Calculated properties

When Rb2Cu2SnTe4 (space group No. 42) is calculated with r2SCAN+rVV10, the cell volume is 1101 Å³ and the number of atoms in the cell is 36. When Mg3La3Pt2Pd (space group No. 189) is calculated with r2SCAN meta-GGA, the cell volume is 212.7 Å³ and the number of formula units Z is 1. When Ni2Mn3O8 (space group No. 12) is calculated with r2SCAN+U, the cell volume is 259.2 Å³ and the number of atoms in the cell is 26. When Mn6CoRu (space group Cmmm) is calculated with r2SCAN meta-GGA, the cell volume (Z = 2) is 215.4 Å³. We ran HSE06 hybrid DFT on Gd2Rh3Al (space group No. 166) and found that its cell volume (hexagonal axes) is 323.1 Å³ and its number of atoms in the cell is 18. When Be2Zn3CdS4Te2 (space group No. 1) is calculated with r2SCAN+SOC, the cell volume is 255.1 Å³, the number of formula units Z is 1 and the volume per atom is 21.25 Å³. We ran DFT (PBEsol) on LaPt4Zn2Al (space group No. 166) and found that its cell volume (hexagonal axes) is 410.3 Å³ and its number of formula units Z is 3. We ran HSE06 hybrid DFT on Ba17Cr12RhS36 (space group P1) and found that its cell volume is 1560 Å³, its number of formula units Z is 1 and its volume per atom is 23.64 Å³. We ran r2SCAN meta-GGA on ordered Sn0.75Si0.25O2 (space group No. 10) and found that its cell volume (12 atoms) is 131.6 Å³. When Rb2Sc4O7 (space group P-31m) is calculated with r2SCAN meta-GGA, the cell volume is 189.8 Å³ and the number of formula units Z is 1. We ran DFT (PBEsol) on delta′-NbN (space group No. 194) and found that its cell volume (4 atoms) is 41.75 Å³. We ran r2SCAN meta-GGA on CuAuAl2Se4 (space group No. 82) and found that its cell volume (Z = 2) is 365.5 Å³ and its volume per atom is 22.84 Å³.